Computed values

formula; symmetry; functional; result
monoclinic Y4AgSe2S; P2/m, no. 10; r²SCAN; "E above hull 52 meV/atom; cohesive energy of the solid 5.03 eV per atom; density of states at the Fermi level 0.60 per eV per atom; bare Sommerfeld coefficient 11.36 mJ/(mol K²); D_calc 5.68 g/cc"
orthorhombic ScPtZn; Cmcm, no. 63; r²SCAN; "E above hull 0.0 meV/atom; cohesive energy of the solid 4.74 eV per atom; density of states at the Fermi level 0.44 per eV per atom; bare Sommerfeld coefficient 3.15 mJ/(mol K²); D_calc 9.88 g/cc; formation energy E_f calculated with spin–orbit coupling (SOC) -1.002 eV per atom"